Simulation summary

A freestanding sheet of ordered In$_{0.5}$Ga$_{0.5}$S (two monolayers in the same orientation, sulfur above indium) was studied in PET-OMAD-S+D3(BJ) (machine-learned potential), where its binding energy per unit area between the two layers equals 0.441 J m⁻².